{"compound": "rhombohedral SnSi₃", "space_group": "R3", "method": "GFN1-xTB (tight binding)", "unit cell volume (hexagonal axes) [Å³]": 853.5, "number of formula units Z": 9}
{"compound": "orthorhombic SnHfS₃", "space_group": "Pnma", "method": "r2SCAN+rVV10", "unit cell volume [Å³]": 473.8, "number of formula units Z": 4}
{"compound": "triclinic Ga₁₆Bi₈SeS₃₁", "space_group": "P1", "method": "r2SCANh", "unit cell volume [Å³]": 1398, "number of formula units Z": 1, "volume per atom [Å³]": 24.96}
{"compound": "tetragonal BiSnAg₄", "space_group": "P4/mmm", "method": "DFT-PBEsol", "unit cell volume (Z = 1) [Å³]": 120.5}
{"compound": "NbNiCuAl", "space_group": "F-43m", "method": "r2SCAN-L", "cell volume (16 atoms) [Å³]": 218.0, "volume per atom [Å³]": 13.63}
{"compound": "tetragonal IrY₂Si₂", "space_group": "P4/mbm", "method": "DFT (LDA)", "cell volume V (10 atoms) [Å³]": 181.0}
{"compound": "tetragonal SiAs₄Se₈", "space_group": "P-4", "method": "r2SCAN+rVV10", "unit cell volume (13 atoms) [Å³]": 359.3, "volume per atom [Å³]": 27.64}
{"compound": "Fe2Pt3Al", "space_group": "P-3m1", "method": "DFT-r2SCAN", "unit cell volume (Z = 2) [Å³]": 170.3}